Computed values

DFT-r2SCAN run on orthorhombic Fe3 Ge5 Y2 (Ibam, orthorhombic) finished: E_f = -0.4 eV atom⁻¹
DFT (LDA) run on monoclinic Hf2 Se8 Ti1 Zr1 (P2, monoclinic), freestanding sheet, 1-layer-thick film (remark: doubtful: it includes the strain energy of another functional's geometry) finished: E_f = -1.3 eV atom⁻¹
DFT-PBEsol run on orthorhombic Ga2 S2 Se1 (Imm2, orthorhombic) finished: E_f = -0.6 eV atom⁻¹
r2SCAN+U run on tetragonal Ag1 Mn1 O3 (P4/mbm, tetragonal) finished: E_f = -1.1 eV atom⁻¹
BEEF-vdW, with its ensemble's spread run on bixbyite lanthanum oxide finished: E_f = -3.5 eV atom⁻¹ [experiment: La2O3 (A-type (hexagonal), P-3m1): formation enthalpy -1793 kJ/mol (298.15 K, combustion calorimetry)]
WC run on rhombohedral Co1 I12 Y7 (R-3, rhombohedral) (remark: doubtful: it includes the strain energy of another functional's geometry) finished: E_f = -1.4 eV atom⁻¹
DFT-r2SCAN run on orthorhombic H1 Pa1 S5 Sr2 (Cmc2_1, orthorhombic) finished: E_f = -1.8 eV atom⁻¹
r2SCAN+U run on CaV3O8 (P21/m) finished: E_f = -2.6 eV atom⁻¹
r2SCAN+rVV10 run on monoclinic Ag1 Br2 Cu1 (Cm, monoclinic) finished: E_f = -0.3 eV atom⁻¹
DFT-r2SCAN run on scheelite-type lithium gadolinium molybdate (I-4, tetragonal) finished: E_f = -2.6 eV atom⁻¹
PET-OMat-S (machine-learned potential) run on tetragonal Al1 Cr8 (I4/mmm, tetragonal) finished: E_f = 0.0 eV atom⁻¹
DFT-PBEsol run on MgV2TaO6 (R3) finished: E_f = -2.5 eV atom⁻¹
rVV10 run on triclinic In1 Sb1 Se4 (P1, triclinic) finished: E_f = -0.2 eV atom⁻¹
PET-OMat-S (machine-learned potential) run on rhombohedral Ag3 S1 Se3 Ta1 (R3m, rhombohedral) finished: E_f = -0.5 eV atom⁻¹
HSE06, corrected for spin-orbit coupling run on orthorhombic MoI2 (molybdenum diiodide) (Cmce, orthorhombic) (remark: it relaxed far from the starting structure) finished: E_f = -0.5 eV atom⁻¹ [experiment: formation enthalpy -105 kJ/mol]
DFT-r2SCAN run on tetragonal Cu1 Ga4 Pd3 Y2 (P-4m2, tetragonal) finished: E_f = -0.7 eV atom⁻¹
r2SCAN+rVV10 run on BaSr2MgI8 (P2/m) finished: E_f = -1.7 eV atom⁻¹
DFT-r2SCAN run on hexagonal Cu1 Sb1 (P6_3/mmc, hexagonal) finished: E_f = 0.0 eV atom⁻¹
DFT-r2SCAN run on hexagonal N2 Sc3 Zn1 (P6_3/mmc, hexagonal) finished: E_f = -1.5 eV atom⁻¹
r2SCAN+rVV10 run on monoclinic Ge2 Se7 W1 (C2, monoclinic) finished: E_f = -0.3 eV atom⁻¹
r2SCAN+rVV10 run on TaCo2As3 (Pnma) finished: E_f = -0.2 eV atom⁻¹
DFT-r2SCAN run on cubic barium calcium tungstate finished: E_f = -3.1 eV atom⁻¹
DFT-HSE06 run on ZrTiMoCu (F-43m) (remark: doubtful: it includes the strain energy of another functional's geometry) finished: E_f = 0.0 eV atom⁻¹
DFT (LDA) run on tetragonal Br1 Cs2 I1 O8 (I-4m2, tetragonal) (remark: doubtful: it includes the strain energy of another functional's geometry) finished: E_f = -0.7 eV atom⁻¹
DFT (LDA) run on SrPbHf2S5O (Imm2) (remark: doubtful: it includes the strain energy of another functional's geometry) finished: E_f = -1.8 eV atom⁻¹
DFT-HSE06 run on monoclinic Br4 Pb1 Rb2 (C2/m, monoclinic) finished: E_f = -1.6 eV atom⁻¹
DFT-r2SCAN run on Rb2TaTe3O12 (R-3m) finished: E_f = -1.7 eV atom⁻¹
DFT-r2SCAN run on Nb48InSi15 (P1) finished: E_f = -0.4 eV atom⁻¹
r2SCAN+rVV10 run on InGeSe3 (P-31m) finished: E_f = -0.5 eV atom⁻¹
DFT (LDA) run on rhombohedral Li2 Na2 P2 Sr1 (R-3m, rhombohedral) finished: E_f = -0.7 eV atom⁻¹
r2SCAN+U run on tetragonal Ag8 O27 Ru8 (P-4m2, tetragonal) finished: E_f = -0.6 eV atom⁻¹
DFT-r2SCAN run on monoclinic SrNb2O6 (strontium metaniobate) (C2/m, monoclinic) finished: E_f = -3.1 eV atom⁻¹